DFT results

Ni3BaAs3 (Pm-3n, cubic) was studied in r2SCAN meta-GGA, where its second-order elastic constant C11 equals 102 GPa, its second-order elastic constant C12 equals 87.0 GPa and its second-order elastic constant C44 equals 4.8 GPa.

Within r2SCAN meta-GGA, Sr3CaAg (Cm) is found to have a crystal density of 3.12 g cm⁻³.

PdTe2(0001) deposited on RbPrSe2(10-14) was studied in r²SCAN+rVV10, where its minimum distance across the interface d_min equals 3.27 Å and its dipole-induced potential shift at the interface equals 0.790 eV.

FeV2O6 (C2/m) (at 600 K) was studied in r²SCAN+U, where its single-grain lattice thermal conductivity κl (a axis, 100 nm grain) equals 2.1 W m-1 K-1, its κL ∥ b (within one 100 nm grain) equals 3.9 W m-1 K-1 and its κL ∥ c (within one 100 nm grain) equals 2.0 W m-1 K-1.

Interstitial H in Mg2SiO4 (P-3m1, trigonal) (Δμ at the growth limit of lowest defect ΔHf) was studied in r²SCAN with HSE06 band edges, where its formation energy for EF in the middle of the band gap equals 1.58 eV.

Within r²SCAN+rVV10, Bi (I4_1/amd, tetragonal) (nonmagnetic calculation) is found to have an E_form of 0.07 eV/atom.

Within HSE06 hybrid DFT, AlCd3ScO6 (R3m, rhombohedral) (at 4 gigapascals) is found to have a lowest zone-center optical phonon frequency (negative if imaginary) of 24.22 cm-1.

A vacancy on the Na sublattice in Mg2Na14Te9 (P-3, trigonal) (direct coordinates 0 0 0.25, Wyckoff symbol 2c) was studied in r²SCAN+rVV10 with HSE06 band edges (remark: further charges may be stable), where its N_unpaired (q = 0) equals 1 and its N_unpaired (q = -1) equals 0.00.